First-principles data

1. monoclinic Y6As2PSb3 (space group C2/m, no. 12): HSE12 volume of the conventional unit cell (Z = 2) 640.3 Å³, volume per atom 26.68 Å³
2. Zn3BeSe4 (space group P-43m): r²SCAN+rVV10 unit cell volume (8 atoms) 168.0 Å³
3. MgGa2Te4 (space group R-3m): r²SCAN+rVV10 unit-cell volume (hexagonal axes, 21 atoms) 640.7 Å³
4. rhombohedral ordered Hf0.25Zr0.75V2 (space group R3m, no. 160): r2SCAN meta-GGA unit cell volume (hexagonal axes) 611.6 Å³, number of atoms in the cell 36, volume per atom 16.99 Å³